DFT-r2SCAN predicts that ScGa$_2$ in Imma, orthorhombic has a modulus of elasticity in shear of 55.1 GPa, a tensile modulus of 137 GPa, a Poisson's ratio of 0.24, a density of 5.77 g cm⁻³, a bulk modulus of 88.3 GPa and an A^U of 0.31. DFT-r2SCAN predicts that GaHf$_4$Ge$_3$Te$_4$ in P-42m, tetragonal has a modulus of elasticity in shear of 33 GPa and a tensile modulus of 78 GPa. r2SCAN+rVV10 predicts that sodium tetrachlorozincate in Pnma, orthorhombic has a modulus of elasticity in shear of 9 GPa and a tensile modulus of 24 GPa. DFT-r2SCAN gives V$_2$MoAl in P4$_2$/mmc, tetragonal a modulus of elasticity in shear of 66.7 GPa, a tensile modulus of 179 GPa, a Poisson's ratio of 0.34, a density of 6.57 g cm⁻³, a bulk modulus of 193 GPa and an A^U of 0.76. DFT-r2SCAN gives MnPd$_6$Cu$_5$ in Cmmm, orthorhombic a modulus of elasticity in shear of 51.3 GPa, a tensile modulus of 140 GPa, a Poisson's ratio of 0.36, a density of 10.4 g cm⁻³, a bulk modulus of 167 GPa and an A^U of 5.0. r2SCAN+U gives Li4Pb3Ni3Nb2O16 in Cm a modulus of elasticity in shear of 56 GPa and a tensile modulus of 146 GPa. r2SCAN+rVV10 gives BaLaNi2Sb2 in P-3m1 a modulus of elasticity in shear of 30.4 GPa, a tensile modulus of 79.9 GPa, a Poisson's ratio of 0.31, a density of 6.89 g cm⁻³, a bulk modulus of 70.6 GPa and an A^U of 0.35. DFT-r2SCAN gives Al$_5$Rh$_3$O$_{12}$ in R3, rhombohedral a modulus of elasticity in shear of 129 GPa and a tensile modulus of 330 GPa. DFT-r2SCAN predicts that ordered Hf$_{0.5}$Zr$_{1.5}$TlC in P3m1, trigonal has a modulus of elasticity in shear of 85 GPa and a tensile modulus of 208 GPa. DFT-r2SCAN predicts that VSnSb in Fddd, orthorhombic has a modulus of elasticity in shear of 73.8 GPa, a tensile modulus of 165 GPa, a Poisson's ratio of 0.12, a density of 7.96 g cm⁻³, a bulk modulus of 72.6 GPa and an A^U of 0.03. DFT-r2SCAN predicts that CaYGa in Pnma, orthorhombic has a modulus of elasticity in shear of 19.4 GPa, a tensile modulus of 48.4 GPa, a Poisson's ratio of 0.25, a density of 4.08 g cm⁻³, a bulk modulus of 20.3 GPa and an A^U of 8.2. DFT-r2SCAN predicts that Ba$_2$FeO$_4$ in P2$_1$/c, monoclinic has a modulus of elasticity in shear of 30 GPa and a tensile modulus of 79 GPa. DFT-r2SCAN predicts that BiMgTaO$_6$ in P-42$_1$m, tetragonal has a modulus of elasticity in shear of 82 GPa and a tensile modulus of 211 GPa. r2SCAN+rVV10 predicts that Ta9O21(PO4) in I-4 has a modulus of elasticity in shear of 89 GPa and a tensile modulus of 232 GPa. r2SCAN+rVV10 gives Sn$_6$TeSe$_3$S$_2$ in C2/m, monoclinic a modulus of elasticity in shear of 21.0 GPa, a tensile modulus of 53.4 GPa, a Poisson's ratio of 0.28, a density of 5.81 g cm⁻³, a bulk modulus of 37.6 GPa and an A^U of 2.4. DFT-r2SCAN gives Sc5Ni2Ge in I4/mcm a modulus of elasticity in shear of 28.1 GPa, a tensile modulus of 76.1 GPa, a Poisson's ratio of 0.35, a density of 4.60 g cm⁻³, a bulk modulus of 86.2 GPa and an A^U of 0.79.